First-principles data

compound & space group & case & functional & remark & result \\
\hline
C10H12MnN2O6 & C2/c & - & r2SCAN+rVV10 & - & band gap pressure coefficient -19.7 meV/GPa; calculated band gap volume deformation potential 0.38 eV; calculated direct band gap deformation potential ∂E$_g$,dir/∂ln V 0.38 eV; volume dependence of the magnetic moment, ∂ln m/∂ln V 0.01; inverse volume compressibility 19.2 GPa \\
CuNiO$_2$ & - & film, in (100) orientation,, thickness: approx. 7 Å, indexing: ordered cell, substitution: Ag for outermost Cu & r2SCAN meta-GGA & doubtful & work function Φ 6.07 eV \\
monoclinic TlFeVS$_3$ & No. 11 & - & r2SCAN meta-GGA & - & EFG V$_{zz}$ (Tl) 15.1 ×10²¹ V/m²; asymmetry parameter of the electric field gradient at Tl 0.57; EFG V$_{zz}$ (Fe) -8.52 ×10²¹ V/m²; asymmetry parameter of the electric field gradient at Fe 0.39; EFG V$_{zz}$ (V) 3.04 ×10²¹ V/m²; asymmetry parameter of the electric field gradient at V 0.64 \\
trigonal NbW$_2$MoS$_8$ & No. 156 & uniaxial strain ∥ [1$\bar{1}$00]: +2.4% & GFN1-xTB (tight binding) & doubtful: it relaxed to a cell whose proportions differ from the given one's by over 8% & cell volume per atom 17.3 Å³/atom \\
Li2(BF4)F & I41/amd & electrons & HSE06 with spin–orbit coupling & - & Seebeck coefficient S at T = 900 K and doping concentration 1e+18 cm⁻³ -592 μV/K; Seebeck coefficient S at T = 900 K and doping concentration 1e+19 cm⁻³ -394 μV/K; Seebeck coefficient S at T = 900 K and doping concentration 1e+20 cm⁻³ -204 μV/K; Seebeck coefficient S at T = 900 K and doping concentration 1e+21 cm⁻³ -66 μV/K \\
Ni8P & I4/mmm & - & r2SCAN meta-GGA & - & R at λ = 450 nm 63 %; R at λ = 550 nm 67 %; R at λ = 633 nm 68 %; R at λ = 650 nm 69 % \\
monoclinic BaCa(CO$_3$)$_2$ & No. 11 & (001)-oriented surface, top layer O, then C, from the bulk band edges & r2SCAN meta-GGA & - & surface ionisation energy 6.78 eV \\
rhombohedral AcHICl & No. 160 & for T = 600 K & r2SCAN+rVV10 & - & lattice thermal conductivity 1.9 W/(m·K); isotopically pure κ$_{ph}$ 1.9 W/(m·K); lattice thermal conductivity κ$_L$ for 100 nm grains 1.4 W/(m·K); lattice thermal diffusivity (D$_{lat}$) 1.5 mm²/s; isochoric heat capacity per unit volume 1.33 MJ/(m³ K); heat-capacity-weighted anharmonic phonon linewidth as a percentage of frequency 5.2 \\
monoclinic Cs$_3$LiU$_2$Se$_6$ & No. 12 & - & r2SCAN+rVV10 & - & 5p orbital population per Cs atom (occupied states) 6.0; occupied Cs 5p band center relative to the Fermi level -9.54 eV; 6d orbital population per U atom (occupied states) 2.4; 5f orbital population per U atom (occupied states) 2.9; occupied U 5f band center relative to the Fermi level -1.03 eV; 4p orbital population per Se atom (occupied states) 4.7 \\
orthorhombic Y$_7$Co$_2$Se$_2$ & No. 44 & - & r2SCAN meta-GGA & - & avg. spin mag. moment per Co integration sphere 1.34 μB \\
cubic RbBH4 & F-43m & - & DFT (PBE) & - & elastic modulus C$_{33}$ 26.5 GPa; elastic modulus C$_{44}$ 5.4 GPa; elastic modulus C$_{66}$ 5.4 GPa \\
amorphous Zr$_{0.91}$Zn$_{0.09}$O$_{1.91}$ & - & - & r2SCAN meta-GGA & a learned potential made the glass & ε(0) 22.742 \\
MgSiN$_2$(100) (Pna2$_1$) with a LaMg(100) (Pm$\bar{3}$m) overlayer & - & - & r2SCAN+rVV10 & this method failed a lab check: work of separation & ideal work of separation (W$_{sep}$) 2.03 J/m^2 \\
rhombohedral Fr$_5$CuSb$_2$ & No. 166 & - & r2SCAN+rVV10 & - & absolute value of eQV_zz/h at the antimony nucleus 1.75 MHz; highest nuclear quadrupole resonance frequency of antimony 0.526 MHz \\
tetragonal Sr$_4$Nb$_3$O$_{10}$ & No. 139 & u: 3.1, j: 0.0, double counting: following, bands: pbesol, kelvin: 600 & PBEsol+DMFT at 600 K with U = 3.1 eV and J = 0 eV & - & magnetic-ion character at the poorer band edge in DMFT, set to 0 if gapless or if a wide band determines the gap 0.00 % \\
tetragonal TiSiC$_2$ & No. 115 & uniaxial strain ∥ [001]: -1% & r2SCAN meta-GGA & - & strain-induced change in total energy 0.853 meV atom⁻¹; uniaxial tensile stress (negative in compression) -2.252 GPa \\